* tetragonal F4 Sn1 in I4₁/amd: r2SCAN meta-GGA m*_DOS (electrons) 0.49 m₀, effective density of states in the conduction band at 300 K 8.5e+18 cm⁻³, energy distance from the lowest conduction band to the next 3.23 eV, mh* 5.3 m₀, density of states effective mass of holes 8.3 m₀, valence-band effective DOS at 300 K 6e+20 cm⁻³